r²SCAN gives Li$_{2}$HgInF$_{8}$ (space group I-4m2, #119) a unit cell volume (Z = 2) of 304.6 Å³. PBEsol predicts that Zn$_{2}$SSe (space group I-42d, #122) has a unit cell volume of 331.0 Å³ and a number of formula units Z of 4. r²SCAN gives ZnHfO$_{3}$ (space group Pc, #7) a unit cell volume of 225.4 Å³ and a number of formula units Z of 4. r²SCAN+rVV10 gives Tl$_{2}$BeCl$_{4}$ (space group P2$_{1}$/m, #11) a unit cell volume (14 atoms) of 363.6 Å³ and a volume per atom of 25.97 Å³. r²SCAN gives SrHg$_{2}$Al$_{2}$ (space group Fmmm, #69) a unit cell volume of 467.5 Å³, a number of formula units Z of 4 and a volume per atom of 23.38 Å³. LDA predicts that Sn$_{2}$Mn$_{2}$S$_{3}$Te (space group Pm, #6) has a unit cell volume of 181.6 Å³ and a number of formula units Z of 1. PBEsol predicts that RuCo$_{4}$Si$_{5}$ (space group P4/mmm, #123) has a unit cell volume (Z = 1) of 108.0 Å³ and a volume per atom of 10.80 Å³. TM gives VGaF$_{6}$ (space group R-3, #148) a unit cell volume (hexagonal axes) of 277.7 Å³ and a number of formula units Z of 3. HSE06 predicts that CeTi$_{2}$O$_{5}$ (space group Pmmn, #59) has a unit cell volume (Z = 2) of 217.3 Å³. r²SCAN+rVV10 gives AgCuPtS$_{2}$ (space group P2$_{1}$/m, #11) a unit cell volume of 169.8 Å³, a number of formula units Z of 2 and a volume per atom of 16.98 Å³. WC gives GaB$_{2}$P$_{3}$ (space group P3m1, #156) a unit cell volume of 85.85 Å³ and a number of atoms in the cell of 6. r²SCAN+rVV10 predicts that ErY$_{3}$S$_{6}$ (space group R-3, #148) has a unit cell volume (hexagonal axes) of 1517 Å³ and a number of formula units Z of 6. LDA gives In3AlSb4 (space group I-42m) a unit cell volume of 510.8 Å³ and a number of formula units Z of 2. r²SCAN gives Sn$_{2}$HgSeTe$_{2}$ (space group I4/mmm, #139) a unit cell volume (Z = 2) of 357.4 Å³. r²SCAN+D3(BJ) gives NaLiTaNbO$_{6}$ (space group R3, #146) a unit cell volume (hexagonal axes) of 336.5 Å³ and a number of atoms in the cell of 30. PET-OMAD-S (machine-learned potential) gives BaCdGeS$_{4}$ (space group P2$_{1}$/m, #11) a unit cell volume of 342.3 Å³ and a number of atoms in the cell of 14. HSE06 predicts that Al2Si (space group P4/nmm) has a unit cell volume (Z = 2) of 97.88 Å³. PBE gives HBO$_{2}$ (metaboric acid) (space group P2$_{1}$2$_{1}$2$_{1}$, #19) a unit cell volume (16 atoms) of 117.8 Å³ and a volume per atom of 7.360 Å³. PBEsol gives BaPt (space group P63/mmc) a unit cell volume (Z = 2) of 116.9 Å³. PBE+D4 gives K$_{5}$Ba$_{2}$Sb$_{3}$ (space group I4/mmm, #139) a unit cell volume of 894.7 Å³ and a number of formula units Z of 2. BEEF-vdW predicts that BaSrMgZnN (space group Pmmm, #47) has a unit cell volume of 400.1 Å³ and a number of atoms in the cell of 15. CAM-B3LYP gives Zn$_{4}$O$_{3}$Se (space group I-42m, #121) a unit cell volume of 226.3 Å³, a number of atoms in the cell of 16 and a volume per atom of 14.14 Å³. GAM predicts that Ca$_{3}$Nb$_{2}$TiO$_{9}$ (space group P-3m1, #164) has a unit cell volume of 190.5 Å³ and a number of formula units Z of 1. PBE gives YNbO4 (space group P-4m2) a unit cell volume (6 atoms) of 70.38 Å³. PBE predicts that Pt2Cu (space group I4/mmm) has a unit cell volume of 86.70 Å³ and a number of formula units Z of 2. r²SCAN gives SrBe$_{2}$(PO$_{4}$)$_{2}$ (space group P-3, #147) a unit cell volume (Z = 1) of 151.5 Å³. r²SCAN predicts that Ag$_{3}$Au$_{2}$InSn$_{2}$ (space group Pm, #6) has a unit cell volume of 165.9 Å³ and a number of atoms in the cell of 8. PBEsol predicts that LuInAl$_{2}$O$_{6}$ (space group R3, #146) has a unit cell volume (hexagonal axes) of 303.6 Å³ and a number of atoms in the cell of 30. r²SCAN+rVV10 gives BiGa$_{2}$S$_{4}$ (space group P4/nnc, #126) a unit cell volume of 673.1 Å³, a number of formula units Z of 4 and a volume per atom of 24.04 Å³. r²SCAN predicts that ScHf4NbSi4 (space group P4/m) has a unit cell volume of 177.1 Å³ and a number of atoms in the cell of 10. rVV10 predicts that SnPtS$_{2}$Se$_{2}$ (space group P2/m, #10) has a unit cell volume (Z = 1) of 138.4 Å³. r²SCAN gives In$_{2}$Ga$_{2}$AsSb$_{3}$ (space group Cm, #8) a unit cell volume (16 atoms) of 485.5 Å³.